1. brookite TiO2 (Pbca): rigid-ion Morse (force field) cell volume 259.5 Å³, number of formula units Z 8
2. Ba2O3 (#12): r2SCAN meta-GGA cell volume (Z = 4) 380.4 Å³
3. Pt3SeS3Te2 (#156): HSE06+D3(BJ) cell volume 169.7 Å³, number of formula units Z 1
4. Cr3Si-type PtNb3: HSE06 hybrid DFT cell volume (8 atoms) 136.2 Å³
5. C17H12F3NO2 (#2): r2SCAN+rVV10 cell volume 672.0 Å³, number of atoms in the cell 70, volume per atom 9.600 Å³
6. AlScN2 (#166): PET-OMat-S+D3(BJ) (machine-learned potential) cell volume (hexagonal axes) 116.7 Å³, number of formula units Z 3, volume per atom 9.729 Å³
7. Hf2ZrS2Se4 (#156): r2SCAN+D3(BJ) cell volume (9 atoms) 219.2 Å³
8. GeSeO (#144): HSE06 hybrid DFT cell volume 191.7 Å³, number of formula units Z 3
9. Ti3In (P21/m): r2SCAN meta-GGA cell volume (8 atoms) 146.7 Å³
10. CuLa2Si3 (#44): r2SCAN meta-GGA cell volume 256.1 Å³, number of formula units Z 2
11. Sn2CuTl3S6 (#173): r2SCAN meta-GGA cell volume (Z = 2) 575.0 Å³, volume per atom 23.96 Å³
12. CrGaF6 (#148): r2SCAN+U cell volume (hexagonal axes, 24 atoms) 278.6 Å³
13. bismuth thiobromide (#11): rVV10 cell volume (Z = 2) 184.3 Å³
14. Sn5AsSe4 (#87): r2SCAN+rVV10 cell volume 519.8 Å³, number of atoms in the cell 20
15. Sn5SiN8 (#6): GGA-PBEsol cell volume 212.3 Å³, number of formula units Z 1
16. TiNbTaN3 (#38): r2SCAN meta-GGA cell volume 125.6 Å³, number of atoms in the cell 12